Simulation summary

Crystal & Space group & System & Theory & Result & lab value \\
\hline
Ti3Al & P63/mmc & - & DFT-PBEsol & lattice constant a 5.681 Å; lattice constant c 4.605 Å; density 4.401 g/cm³; mean distance to the nearest neighbour 2.790 Å; shortest distance from Ti to its first shell of neighbours 2.784 Å; longest distance from Ti to its first shell of neighbours 2.898 Å & a = 5.729, c = 4.574 Å (D019), density 4.2 g/cm³ \\
AlBNAs & #160 & -1% axial strain in the [0001] direction & DFT-PBEsol & lattice constant a 3.249 Å; lattice constant c 16.08 Å; density 4.293 g/cm³; mean distance to the nearest neighbour 1.786 Å; shortest distance from Al to its first shell of neighbours 1.949 Å; longest distance from Al to its first shell of neighbours 1.949 Å & - \\
AlB2N2P & P3m1 & -1.5% biaxial strain in the (0001) plane & DFT (r2SCAN) & lattice constant a 2.943 Å; lattice constant c 7.456 Å; density 3.195 g/cm³; mean distance to the nearest neighbour 1.649 Å; strain normal to the (0001) plane 0.477 % & - \\
W2MoS6O3 & Cmmm & at 3 GPa & DFT-PBEsol & lattice constant a 9.001 Å; lattice constant b 15.60 Å; lattice constant c 3.748 Å; density 4.444 g/cm³; mean distance to the nearest neighbour 2.098 Å; shortest distance from O to its first shell of neighbours 1.874 Å & - \\
B2 CoAl & - & P = 12 GPa & DFT-PBEsol & lattice constant a 2.771 Å; density 6.708 g/cm³; mean distance to the nearest neighbour 2.399 Å; shortest distance from Al to its first shell of neighbours 2.399 Å; longest distance from Al to its first shell of neighbours 2.399 Å; change in volume -5.341 % & CoAl (CsCl type, Pm-3m) at ambient pressure: a = 2.85 Å; CoAl (Pm-3m) at ambient pressure: density 6.04 g/cm³ (given as specific gravity) \\
rutile-type IrO2 & - & - & DFT-PBEsol & lattice constant a 4.485 Å; lattice constant c 3.165 Å; density 11.70 g/cm³; mean distance to the nearest neighbour 1.959 Å; shortest distance from O to its first shell of neighbours 1.959 Å; longest distance from O to its first shell of neighbours 1.993 Å & a = 4.5, c = 3.15 Å (C4 (rutile) type), density 11.7 g/cm³ (tetragonal, 298 K) \\
InLiO & #123 & - & DFT-PBEsol & lattice constant a 2.982 Å; lattice constant c 4.447 Å & - \\
ZrTaCN & #156 & - & DFT-PBEsol & lattice constant a 3.113 Å; lattice constant c 5.418 Å; density 10.89 g/cm³; mean distance to the nearest neighbour 2.223 Å & - \\